We ran DFT (PBEsol) on the Ti-Rh-Pt compound Ti$_3$RhPt$_2$ [P4/mmm, #123] and found that its E$_{form}$ is -0.86 eV/atom.
When La3WC3 [Cmcm] is calculated with r2SCAN meta-GGA, the E$_{form}$ is -0.26 eV/atom.
We ran r2SCAN meta-GGA on the strontium iron gold sulfide Sr$_2$FeAuS$_4$ [Pmm2, #25] and found that its E$_{form}$ is -1.36 eV/atom.
When the Zr-Mo compound Zr$_3$Mo [Imm2, #44] is calculated with r2SCAN meta-GGA, the E$_{form}$ is 0.01 eV/atom.
We ran r2SCAN+U+rVV10 on Mn3VCl8 [R-3m] and found that its E$_{form}$ is -1.63 eV/atom.
We ran r2SCAN meta-GGA on CaLa2Rh [P63/mmc] and found that its E$_{form}$ is -0.42 eV/atom.
We ran r2SCAN meta-GGA on the Zr-V-Pt compound ZrVPt$_6$ [P4/mmm, #123] and found that its E$_{form}$ is -0.80 eV/atom.
When As$_3$CdMgPPbSi [P1, #1] is calculated with DFT-LDA (remark: doubtful: it includes the strain energy of another functional's geometry), the E$_{form}$ is -0.12 eV/atom.
When the Ru-Cu-Ni compound Ru$_2$CuNi [Pmm2, #25] is calculated with HSE06 hybrid DFT (remark: doubtful: it includes the strain energy of another functional's geometry), the E$_{form}$ is 0.23 eV/atom.
We ran r2SCAN+rVV10 on Ba4P3 [Pbam] and found that its E$_{form}$ is -1.28 eV/atom.
When Ti3CoZn2 [P4/mmm] is calculated with r2SCAN meta-GGA, the E$_{form}$ is -0.28 eV/atom.
We ran r2SCAN+D3(BJ) on the Sr-Y-Al-Ga compound SrYAl$_2$Ga$_2$ [Imm2, #44] and found that its E$_{form}$ is -0.48 eV/atom.
When the Fe-Co-Mg compound FeCo$_2$Mg$_4$ [I4/mmm, #139] is calculated with BEEF-vdW, the E$_{form}$ is 0.29 eV/atom.
When the Mn-Co compound MnCo$_3$ [I4/mmm, #139] is calculated with r2SCAN meta-GGA, the E$_{form}$ is -0.11 eV/atom.
When the magnesium nickel antimonide Mg$_3$NiSb [Pnma, #62] is calculated with r2SCAN+rVV10, the E$_{form}$ is -0.13 eV/atom.
We ran r2SCAN+rVV10 on the Cr-Ni compound Cr$_8$Ni [I4/mmm, #139] and found that its E$_{form}$ is 0.32 eV/atom.
When ordered Na$_{0.5}$Li$_{0.5}$PbBr$_3$ [R3, #146] is calculated with r2SCAN+rVV10, the E$_{form}$ is -1.31 eV/atom.
We ran r2SCAN+D3(BJ)-ATM on the barium tantalum niobium oxide Ba$_3$TaNbO$_8$ [R3m, #160] and found that its E$_{form}$ is -3.22 eV/atom.
We ran r2SCAN meta-GGA on GeHf$_2$Sb$_3$ [P-4m2, #115] and found that its E$_{form}$ is -0.49 eV/atom.
We ran r2SCAN+U on betaI-CoLi$_2$O$_4$Si and found that its E$_{form}$ is -2.45 eV/atom.
When H$_4$NO$_4$RbS [Pnma, #62] is calculated with r2SCAN meta-GGA, the E$_{form}$ is -1.25 eV/atom.
We ran r2SCAN+U on AlV2O4 [I41/amd] and found that its E$_{form}$ is -2.77 eV/atom.
When V2OF4 [C2/c] is calculated with r2SCAN meta-GGA, the E$_{form}$ is -3.10 eV/atom.
When spinel Cr$_2$MnS$_4$ [Fd-3m, #227] is calculated with revPBE, the E$_{form}$ is -0.70 eV/atom.
We ran r2SCAN meta-GGA on AgAsGa$_2$S$_2$ [P-4m2, #115] and found that its E$_{form}$ is -0.54 eV/atom.
We ran r2SCAN meta-GGA on the Ca-Au-Sn compound Ca$_2$AuSn [Amm2, #38] and found that its E$_{form}$ is -0.75 eV/atom.
When the sodium titanium vanadium sulfide Na$_2$TiV$_2$S$_6$ [C2/m, #12] is calculated with r2SCAN meta-GGA, the E$_{form}$ is -1.40 eV/atom.
We ran r2SCAN meta-GGA on GeNa$_2$O$_3$ [Cmc2$_1$, #36] and found that its E$_{form}$ is -1.95 eV/atom.
When the zirconium iridium arsenide ZrIrAs [P-6m2, #187] is calculated with DFT (PBEsol), the E$_{form}$ is -0.88 eV/atom.
When the Cr-Pt-Au compound Cr$_2$Pt$_9$Au [P4/mmm, #123] is calculated with r2SCAN meta-GGA, the E$_{form}$ is -0.21 eV/atom.
We ran r2SCAN+rVV10 on the indium bismuth arsenide In$_2$BiAs$_2$ [P-6m2, #187] and found that its E$_{form}$ is -0.04 eV/atom.
We ran GAM on ordered Hf$_{1.5}$Ti$_{0.5}$BiP [P3m1, #156] (remark: doubtful: it includes the strain energy of another functional's geometry) and found that its E$_{form}$ is -0.30 eV/atom.